Task: estimate the r2SCAN meta-GGA result for Sc6Co5Zn (Immm).
Answer: ⟨V_Bader⟩(Sc) 11.1 Å³, ⟨V_Bader⟩(Co) 21.2 Å³ and ⟨V_Bader⟩(Zn) 21.9 Å³